optPBE-vdW gives triclinic ordered MgAgGaSe1.5S1.5 (P1, #1) a m_e* of 0.14 m0.
r²SCAN predicts that orthorhombic K2NaI2Br (Immm, #71) has a m_e* of 0.34 m0.
GAM predicts that tetragonal PbZn4SSe4 (I-4m2, #119) has a m_e* of 0.57 m0.
r²SCAN gives cubic potassium mercury fluoride KHgF3 (Pm-3m, #221) a m_e* of 0.38 m0.
GGA-PBEsol predicts that rhombohedral ordered In0.125Ga0.375Al0.5As (R3m, #160) has a m_e* of 0.05 m0.
TM gives hexagonal CaMgOS (P63mc, #186) a m_e* of 0.35 m0.
AK13 predicts that monoclinic C14H24Si2 (C2/m, #12) (remark: doubtful) has a m_e* of 5.68 m0.
r2SCAN+U predicts that Mg2Cr3O8 (P63mc) has a m_e* of 4.80 m0.
WC gives rhombohedral barium lead scandium oxide BaPb2Sc4O9 (R-3m, #166) a m_e* of 0.35 m0.
r2SCAN+U gives Ra4CaU3O12 (C2/m) a m_e* of 7.10 m0.
r2SCAN+U gives Ruddlesden-Popper BaLa2Fe2O7 a m_e* of 18.00 m0.
r²SCAN gives tetragonal rubidium yttrium sulfide RbYS4 (P4/nbm, #125) a m_e* of 0.64 m0.